DFT results

crystal  space group  theory  permittivity at 633 nm (ε1)  permittivity at 633 nm (ε2)
Mg5Pd4Ga  P4/mmm  r2SCAN meta-GGA  -15  12
La4GaTeSe2  P2/m  r²SCAN+rVV10  0.71  6.7
Ta8W2Ru  C2/m  r2SCAN meta-GGA  -2.3  27
Y5AsTe5  C2/m  r²SCAN+rVV10  6.4  2.7
AgCo2Se4  Fd-3m  r2SCAN meta-GGA  5.9  16
Ni2Pt2Cu  Immm  r2SCAN meta-GGA  -15  22
BiScNbO6  P4_2nm  r2SCAN meta-GGA  6.7  3.1
BaLaCuSi3  Fmmm  r2SCAN meta-GGA  10  15
Ca5Pb3  P63/mcm  r2SCAN meta-GGA  3.5  16
TbFe4Al9Si6  P42/nmc  r2SCAN meta-GGA  21  29
Mg3Rh2Ag2  Cmmm  r2SCAN meta-GGA  -10  14
Mg2Ag5Al3  C2/m  r2SCAN meta-GGA  -13  25